PET-OMat-S (machine-learned potential) gives Ir2In5 (space group C2/c) a lowest Γ-point phonon frequency excluding acoustic modes (imaginary reported as negative) of 53.44 cm^-1.